DFT results

When platinum gallium silicide (Pt2GaSi) (Pmmn, orthorhombic) is calculated with r2SCAN meta-GGA, the mean Bader charge (Pt) is -1.02 e, the mean Bader charge (Ga) is 0.75 e and the mean Bader charge (Si) is 1.28 e.
When C11H11FN2OS (P-1) is calculated with r2SCAN+rVV10, the mean Bader charge (C) is 0.30 e, the mean Bader charge (H) is 0.11 e, the mean Bader charge (O) is -1.22 e, the mean Bader charge (N) is -1.27 e, the mean Bader charge (S) is -0.07 e and the mean Bader charge (F) is -0.70 e.